Crystal  Symmetry  Theory  λ<sub>ep</sub> including spin-orbit effects
B2 MgTl  Pm-3m  linear response in PBEsol, with spin-orbit coupling  0.77
KHg<sub>2</sub>Tl<sub>2</sub>  I4/mmm  linear response in PBEsol, with spin-orbit coupling  1.43